DFT results

1. Hf4ZnC2P (space group P-6m2): AM05 cell volume (Z = 1) 122.9 Å³
2. Y3Ag4Ge4 (space group Immm): r2SCAN+rVV10 cell volume (Z = 2) 436.7 Å³, volume per atom 19.85 Å³
3. tetragonal Fe2Ru9Ag (space group P4/mmm, tetragonal): PET-OMat-S (machine-learned potential) cell volume 163.2 Å³, number of formula units Z 1
4. trigonal Nb3SBr4Cl3 (space group P3m1, trigonal): r2SCAN+rVV10 cell volume (Z = 1) 261.6 Å³, volume per atom 23.78 Å³
5. rhombohedral Hf2NiGa3 (space group R-3m, rhombohedral): rMS-RPBEl cell volume (hexagonal axes) 283.8 Å³, number of formula units Z 3, volume per atom 15.77 Å³
6. cubic MnPdPtCu (space group F-43m, cubic): r2SCAN cell volume 225.0 Å³, number of formula units Z 4
7. trigonal Ni3PdSb3 (space group P-3m1, trigonal): r2SCAN+rVV10 cell volume (Z = 2) 233.9 Å³, volume per atom 16.71 Å³
8. tetragonal Y4Ru3Pd (space group P4/mmm, tetragonal): rMS-RPBEl cell volume 160.5 Å³, number of atoms in the cell 8
9. orthorhombic Sr3Cu2Ga9 (space group Immm, orthorhombic): r2SCAN cell volume 553.8 Å³, number of atoms in the cell 28, volume per atom 19.78 Å³
10. tetragonal CdHgS2 (space group P-4m2, tetragonal): PET-OMat-S (machine-learned potential) cell volume (4 atoms) 106.2 Å³
11. tetragonal TiAg (space group P4/nmm, tetragonal): SevenNet-l3i5 (machine-learned potential) cell volume (4 atoms) 70.26 Å³
12. Ba2IrPtSi2 (space group Cmc21): r2SCAN cell volume (24 atoms) 637.4 Å³